First-principles data

With r2SCAN+rVV10, we obtain for Eu3As2S8 (R-3c) (at 300 K) a frequency below which heat is carried (50%) of 29 cm-1 and a frequency below which heat is carried (90%) of 126 cm-1.